| Crystal | Space group | Case | Method | Remark | Result |
|---|---|---|---|---|---|
| SrBi2O4 | R-3m | p-type conduction | r2SCAN with spin–orbit coupling | - | Seebeck coefficient at 900 K (doping 1e+18 per cm³) 789 μV/K; Seebeck coefficient at 900 K (doping 1e+19 per cm³) 591 μV/K; Seebeck coefficient at 900 K (doping 1e+20 per cm³) 393 μV/K; Seebeck coefficient at 900 K (doping 1e+21 per cm³) 195 μV/K |
| CuAu-ordered GaAlN2 | P-4m2 | holes | r2SCAN with spin–orbit coupling | - | Seebeck coefficient at 900 K (doping 1e+18 per cm³) 809 μV/K; Seebeck coefficient at 900 K (doping 1e+19 per cm³) 611 μV/K; Seebeck coefficient at 900 K (doping 1e+20 per cm³) 414 μV/K; Seebeck coefficient at 900 K (doping 1e+21 per cm³) 227 μV/K |
| α-BeSO4 | - | p-type conduction | HSE06 with spin–orbit coupling | The holes are so heavy that they may hop rather than move in bands, which the calculation assumes | Seebeck coefficient at 900 K (doping 1e+18 per cm³) 941 μV/K; Seebeck coefficient at 900 K (doping 1e+19 per cm³) 743 μV/K; Seebeck coefficient at 900 K (doping 1e+20 per cm³) 544 μV/K; Seebeck coefficient at 900 K (doping 1e+21 per cm³) 346 μV/K |
| Zn3Al2Se6 | R3 | conduction electrons | HSE06 with spin–orbit coupling | - | Seebeck coefficient at 900 K (doping 1e+18 per cm³) -418 μV/K; Seebeck coefficient at 900 K (doping 1e+19 per cm³) -228 μV/K; Seebeck coefficient at 900 K (doping 1e+20 per cm³) -92 μV/K |
| RbCO2N5 | Cc | conduction electrons | HSE06 with spin–orbit coupling | The electrons are so heavy that they may hop rather than move in bands, which the calculation assumes | Seebeck coefficient at 900 K (doping 1e+18 per cm³) -825 μV/K; Seebeck coefficient at 900 K (doping 1e+19 per cm³) -627 μV/K; Seebeck coefficient at 900 K (doping 1e+20 per cm³) -428 μV/K; Seebeck coefficient at 900 K (doping 1e+21 per cm³) -225 μV/K |
| MgAs4 | P41212 | p-type conduction | HSE06 with spin–orbit coupling | - | Seebeck coefficient at 900 K (doping 1e+18 per cm³) 742 μV/K; Seebeck coefficient at 900 K (doping 1e+19 per cm³) 547 μV/K; Seebeck coefficient at 900 K (doping 1e+20 per cm³) 350 μV/K; Seebeck coefficient at 900 K (doping 1e+21 per cm³) 156 μV/K |
| Li2Ta4O11 | R-3c | p-type conduction | HSE06 with spin–orbit coupling | - | Seebeck coefficient at 900 K (doping 1e+18 per cm³) 801 μV/K; Seebeck coefficient at 900 K (doping 1e+19 per cm³) 603 μV/K; Seebeck coefficient at 900 K (doping 1e+20 per cm³) 406 μV/K; Seebeck coefficient at 900 K (doping 1e+21 per cm³) 221 μV/K |
| NiGeS3 | C2/m | conduction electrons | r2SCAN with spin–orbit coupling | The undoped crystal's own electrons and holes change the coefficient by 10 μV/K or more up to 10¹⁸ per cm³ at 900 K, and the second set's often at heavier doping and lower temperature too. Those values hang on the gap, and on giving electrons and holes the same relaxation time. r2SCAN usually makes a gap too narrow | Seebeck coefficient at 900 K (doping 1e+20 per cm³) -339 μV/K; Seebeck coefficient at 900 K (doping 1e+21 per cm³) -168 μV/K |
| Y(SeO4)F | C2/m | conduction electrons | r2SCAN with spin–orbit coupling | - | Seebeck coefficient at 900 K (doping 1e+18 per cm³) -719 μV/K; Seebeck coefficient at 900 K (doping 1e+19 per cm³) -521 μV/K; Seebeck coefficient at 900 K (doping 1e+20 per cm³) -327 μV/K; Seebeck coefficient at 900 K (doping 1e+21 per cm³) -149 μV/K |
| AgBiW2O8 | C2/m | conduction electrons | r2SCAN with spin–orbit coupling | - | Seebeck coefficient at 900 K (doping 1e+18 per cm³) -703 μV/K; Seebeck coefficient at 900 K (doping 1e+19 per cm³) -504 μV/K; Seebeck coefficient at 900 K (doping 1e+20 per cm³) -306 μV/K; Seebeck coefficient at 900 K (doping 1e+21 per cm³) -113 μV/K |
| ScSnNbO6 | P42nm | conduction electrons | HSE06 with spin–orbit coupling | - | Seebeck coefficient at 900 K (doping 1e+18 per cm³) -680 μV/K; Seebeck coefficient at 900 K (doping 1e+19 per cm³) -482 μV/K; Seebeck coefficient at 900 K (doping 1e+20 per cm³) -288 μV/K; Seebeck coefficient at 900 K (doping 1e+21 per cm³) -121 μV/K |
| black P | Cmce | conduction electrons | r2SCAN with spin–orbit coupling | The undoped crystal's own electrons and holes change the coefficient by 10 μV/K or more up to 10¹⁹ per cm³ at 300 K, up to 10¹⁹ at 600 K and up to 10²⁰ at 900 K, and the second set's often at heavier doping and lower temperature too. Those values hang on the gap, and on giving electrons and holes the same relaxation time. r2SCAN can close a real gap. HSE06 gives these bands a gap of 0.41 eV | Seebeck coefficient at 900 K (doping 1e+18 per cm³) -40 μV/K; Seebeck coefficient at 900 K (doping 1e+19 per cm³) -75 μV/K; Seebeck coefficient at 900 K (doping 1e+20 per cm³) -189 μV/K; Seebeck coefficient at 900 K (doping 1e+21 per cm³) -110 μV/K |